We ran r2SCAN on Bi3SnPt4HfY3 (P-43m) and found that its energy of formation is -1.09 eV/atom.
We ran LDA on Ge3S5Se (Cm) (remark: doubtful: it includes the strain energy of another functional's geometry) and found that its energy of formation is -0.31 eV/atom.
When aluminium diboride (P6/mmm) is calculated with r2SCAN, the energy of formation is -0.04 eV/atom. Experiment gives it a formation enthalpy of -67 kJ/mol (hexagonal).
When MgY2Ag (P4/mmm) is calculated with rSCAN (remark: doubtful: it includes the strain energy of another functional's geometry), the energy of formation is -0.22 eV/atom.